First-principles data

Q: What does hybrid DFT (HSE06) give for K2ZnCr4O14·2H2O [P-1]?
A: The calculated band gap is 4.1 eV.

Q: What does hybrid DFT (HSE06) give for BaAu$_{2}$F$_{12}$ [#115]?
A: The calculated band gap is 4.0 eV.

Task: estimate the DFT (LDA) result for La$_{2}$GaAl$_{2}$Ge [#187].
Answer: calculated band gap 0.0 eV

Task: estimate the HISS result for Ru4NiCu5 [P3m1].
Answer: calculated band gap 0.0 eV

Q: What does hybrid DFT (HSE06) give for BeSiP$_{2}$ [#115]?
A: The calculated band gap is 1.7 eV.

Task: estimate the r²SCAN0 result for AgMnAlTe$_{3}$ [#8] (remark: not the ground state).
Answer: calculated band gap 2.3 eV

Task: estimate the DFT (r2SCAN) result for BaMg$_{4}$Ge$_{2}$ [#136].
Answer: calculated band gap 0.0 eV

Task: estimate the r²SCAN+D3(BJ) result for Zr2SnS2Se4 [P3m1] (+2.4% uniaxial strain along [11-20], other dimensions held).
Answer: calculated band gap 0.6 eV

Q: What does DFT (r2SCAN) give for ZnN6 [C2] (+2% uniaxial strain along [100])?
A: The calculated band gap is 3.9 eV.

Task: estimate the hybrid DFT (HSE06) result for B3 BeS (ε_[110] = -2%, uniaxial).
Answer: calculated band gap 4.0 eV
In experiments on unstrained BeS (F-43m), the band gap is 5.5 eV.

Q: What does DFT (r2SCAN) give for CsKNaSb [P-3m1]?
A: The calculated band gap is 0.9 eV.

Task: estimate the r²SCANh result for Cs$_{3}$As$_{2}$Br$_{9}$ [#164].
Answer: calculated band gap 2.7 eV

Task: estimate the HSE12s result for Nb6IrPd [I4/mmm].
Answer: calculated band gap 0.0 eV

Task: estimate the LAK result for 3C-SiC [F-43m].
Answer: calculated band gap 2.2 eV
Experimentally, it has a band gap of 2.39 eV (3C).

Task: estimate the hybrid DFT (HSE06) result for Rb$_{3}$LiCe$_{2}$Se$_{6}$ [#12].
Answer: calculated band gap 2.0 eV

Q: What does DFT (LDA) give for MnRh2Al3 [P4/mmm] (+0.75% biaxial strain in the (001) plane)?
A: The calculated band gap is 0.0 eV.

Task: estimate the hybrid DFT (HSE06) result for Na$_{2}$HgPdF$_{8}$ [#10].
Answer: calculated band gap 3.7 eV

Task: estimate the DFT (r2SCAN) result for NaMg$_{4}$Nb$_{4}$WRu$_{2}$ [#123].
Answer: calculated band gap 0.0 eV

Q: What does DFT (r2SCAN) give for Na$_{2}$In [#20]?
A: The calculated band gap is 0.0 eV.

Task: estimate the DFT (r2SCAN) result for CeRuGeH2 [Cmcm].
Answer: calculated band gap 0.0 eV

Q: What does r²SCAN+D3 give for BaTi$_{5}$O$_{11}$ [#14]?
A: The calculated band gap is 3.1 eV.

Task: estimate the hybrid DFT (HSE06) result for Au$_{2}$GeS$_{3}$ [#44].
Answer: calculated band gap 0.0 eV

Task: estimate the r²SCAN+rVV10 result for La$_{4}$RuBi$_{2}$ [#139].
Answer: calculated band gap 0.0 eV

Task: estimate the DFT (r2SCAN) result for ZrTaNb$_{6}$ [#38] (shear strain of +3.6% between the [001] and [010] directions).
Answer: calculated band gap 0.0 eV